Calculated properties

ScNbRu4 (space group F-43m) by vdW-DF-cx => unit cell volume 372.1 Å³, number of atoms in the cell 24
trigonal Ga2PN (space group P3m1, trigonal) by PET-OMAD-S (machine-learned potential) => unit cell volume (4 atoms) 61.97 Å³
Y2Co2RhSi (space group C2/m) by PET-OMat-S (machine-learned potential) => unit cell volume 193.2 Å³, number of formula units Z 2
orthorhombic PbZrO3 (space group Amm2, orthorhombic) by r2SCAN => unit cell volume 146.8 Å³, number of formula units Z 2
tetragonal Gd3Pt2Au4In3 (space group I4/mmm, tetragonal) by r2SCAN => unit cell volume (24 atoms) 500.6 Å³
TiNbMoAl2 (space group P-1) by PET-OMAD-S (machine-learned potential) => unit cell volume 158.4 Å³, number of atoms in the cell 10
β-TiPt by EAM (force field) => unit cell volume (Z = 1) 33.33 Å³, volume per atom 16.67 Å³
BaMgVF6 (space group C2) by r²SCAN+U => unit cell volume 551.2 Å³, number of formula units Z 4
hexagonal Ti3Mo3Ge2Si (space group P-62m, hexagonal) by HISS => unit cell volume 135.6 Å³, number of formula units Z 1
tetragonal CaFeCoAl2 (space group I-4m2, tetragonal) by r2SCAN => unit cell volume (Z = 2) 172.5 Å³
cubic CoSi (space group F-43m, cubic) by GFN1-xTB (tight binding) => unit cell volume (Z = 4) 139.3 Å³
tetragonal Ag2AsPN4 (space group I-4, tetragonal) by r2SCAN => unit cell volume (Z = 2) 190.1 Å³
tetragonal Nb3CuFe2 (space group P4/mmm, tetragonal) by SevenNet-l3i5 (machine-learned potential) (remark: doubtful: it relaxed to a cell whose proportions differ from the given one's by over 8%) => unit cell volume (Z = 1) 89.57 Å³, volume per atom 14.93 Å³
tetragonal Sn3Si (space group P-4m2, tetragonal) by PET-OMAD-S (machine-learned potential) => unit cell volume 122.6 Å³, number of atoms in the cell 4
tetragonal BaSrCl4 (space group P4/mmm, tetragonal) by PET-OMat-S (machine-learned potential) => unit cell volume 189.1 Å³, number of formula units Z 1
orthorhombic CdSiN2 (space group Pmc21, orthorhombic) by HSE06 => unit cell volume (8 atoms) 94.40 Å³
Zn2GeS4 (space group I-42m) by PBE => unit cell volume 307.4 Å³, number of atoms in the cell 14, volume per atom 21.96 Å³
rhombohedral Zn2HfZrO6 (space group R3, rhombohedral) by SevenNet-l3i5 (machine-learned potential) => unit cell volume (hexagonal axes, 30 atoms) 361.3 Å³
RbZnGaBr6 (space group P312) by vdW-DF3-opt2 => unit cell volume (Z = 1) 291.1 Å³
PtAg5 (space group C2/m) by r2SCAN => unit cell volume (12 atoms) 202.0 Å³, volume per atom 16.83 Å³
cubic BaSrBiSbO6 (space group F-43m, cubic) by PET-MAD-S 1.6 (machine-learned potential) => unit cell volume (Z = 4) 618.5 Å³
Sr2SiF8 (space group C2/m) by SevenNet-0 (machine-learned potential) => unit cell volume 324.9 Å³, number of formula units Z 2
cubic NaBaScH6 (space group F-43m, cubic) by r2SCAN => unit cell volume 546.8 Å³, number of formula units Z 4
monoclinic Na2In2Se3S (space group Cm, monoclinic) by PBEsol => unit cell volume 368.3 Å³, number of atoms in the cell 16
PbSi (space group I-4m2) by PBE => unit cell volume (4 atoms) 98.10 Å³
trigonal FePt2Ni (space group P3m1, trigonal) by PBEsol => unit cell volume (4 atoms) 53.09 Å³
monoclinic C7H3F2N (space group P21/m, monoclinic) by HSE06+D3(BJ) => unit cell volume (Z = 2) 304.5 Å³, volume per atom 11.71 Å³
AlAs by TM => unit cell volume 181.0 Å³, number of formula units Z 4, volume per atom 22.62 Å³
NbPO4 (space group Cmcm) by r2SCAN => unit cell volume (Z = 4) 270.7 Å³
ZnCdGa4O8 (space group F-43m) by GFN1-xTB (tight binding) => unit cell volume 665.6 Å³, number of atoms in the cell 56, volume per atom 11.88 Å³
tetragonal Hf2Zr3Zn (space group P4/mmm, tetragonal) by PET-OMat-S (machine-learned potential) => unit cell volume 129.6 Å³, number of atoms in the cell 6
Zr5Al (space group Cmmm) by HSE06 => unit cell volume (Z = 2) 261.6 Å³, volume per atom 21.80 Å³